Calculated properties

PBEsol+SOC predicts that Ga incorporated on the Si sublattice in SrAuSi (strontium gold silicide) in P-6m2, #187 (1-in-8 replacement) has a substitution energy of 0.18 eV. HSE06 hybrid DFT gives Ge incorporated on the Bi sublattice (site 2 of 2) in CaBi2HfO6 (calcium bismuth hafnium oxide) in R3, #146 (1-in-6 replacement) a substitution energy of 1.04 eV. DFT (PBEsol) predicts that Bi incorporated on the In sublattice in intermetallic Pd3In in Pm-3m, #221 (1-in-8 replacement) (remark: doubtful) has a substitution energy of 0.43 eV. HSE06 hybrid DFT predicts that Co substituting for Zn in chalcopyrite ZnSiAs2 in I-42d (1 in 8) (remark: doubtful: it includes the strain energy of another functional's geometry) has a substitution energy of 0.21 eV. BEEF-vdW predicts that Ag incorporated on the Al sublattice (site 3 of 3) in intermetallic RuAl6 in Cmcm, #63 (1-in-24 replacement) has a substitution energy of 0.47 eV. MACE-MPA-0 (machine-learned potential) predicts that Mn incorporated on the Cr sublattice (site 1 of 2) in MoCrC2 (molybdenum chromium carbide) in P-3m1, #164 (1-in-8 replacement) has a substitution energy of 0.44 eV. MACE-MPA-0 (machine-learned potential) predicts that Pd incorporated on the Ru sublattice (next to 3 Al, 1 Co, 7 Cu and 3 Ru) in intermetallic Ru2CoCu4Al in R3m, #160 (1-in-8 replacement) has a substitution energy of -1.00 eV. WC predicts that Pb incorporated on the Ba sublattice in Ba2TiSnO6 (barium titanium tin oxide) in Fm-3m, #225 (1-in-8 replacement) (remark: doubtful: it includes the strain energy of another functional's geometry) has a substitution energy of 4.31 eV. rMS-RPBEl predicts that Si substituting for P (site 5 of 5) in Al6P5Sb in P3m1 (1 in 15) has a substitution energy of 1.87 eV. r2SCAN meta-GGA gives O incorporated on the N sublattice (next to 2 In and 4 Sc) in YSc2In3N6 (yttrium scandium indium nitride) in Pmmm, #47 (1-in-12 replacement) a substitution energy of -2.50 eV. TM predicts that Be incorporated on the Ga sublattice in rock-salt gallium nitride (1-in-27 replacement) (remark: doubtful: it includes the strain energy of another functional's geometry) has a substitution energy of 0.58 eV. PET-OMat-S (machine-learned potential) predicts that Rh incorporated on the Ir sublattice in MgIrP (magnesium iridium phosphide) in P21/c, #14 (1-in-8 replacement) has a substitution energy of -0.34 eV.